Computed values

K2(OH)Br (P21/m, No. 11), Br-site vacancy by r2SCAN with HSE06 band edges → zero phonon line (hole capture at charge 0) 3.95 eV, relaxation energy (hole capture at charge 0) 0.72 eV, mean phonon energy (hole capture at charge 0) 39 meV, lower bound on the Huang Rhys factor (hole capture at charge 0) 18.6, classical barrier to nonradiative capture (hole capture at charge 0) 3.62 eV, emission peak if radiative (hole capture at charge 0) 3.23 eV
C2H10N2O8P2Zn2 (C2/c, No. 15) by r2SCAN+rVV10 → shear modulus 21.4 GPa, Young's modulus 54.0 GPa, Poisson ratio 0.26, density 2.71 g/cm³, hydrostatic bulk modulus 35.3 GPa, universal anisotropy index 0.92
Sc3GeSe2 (Immm) by DFT-r2SCAN → elastic constant (C44) 46.7 GPa, elastic constant (C55) 76.0 GPa, elastic constant (C66) 46.3 GPa
CrSnSeO4 (P1, No. 1) by r2SCAN+U+rVV10 → density 5.63 g/cm³, energy above competing phases 90 meV/atom, states at Fermi level 0.06 per eV per atom
MgMoO4·H2O (P-1, No. 2) by DFT-r2SCAN → bulk modulus 54 GPa
Ca2AgAu7 (P-4m2, No. 115) by DFT-r2SCAN → field gradient Vzz (Ca) 2.57 ×10²¹ V/m², field gradient's asymmetry (Ca) 0.07, quadrupole coupling size (Ca) 2.54 MHz, highest NQR line (Ca) 0.544 MHz, field gradient Vzz (Ag) 5.92 ×10²¹ V/m², field gradient's asymmetry (Ag) 0.00
Ag2AsPSe4 (P1, No. 1) by r2SCAN+rVV10 → energy above hull 87 meV/atom, cohesive energy 3.03 eV/atom, density 5.17 g/cm³
InUCl6 (R-3) by r2SCAN+U → energy above hull 186 meV/atom, density 3.59 g/cm³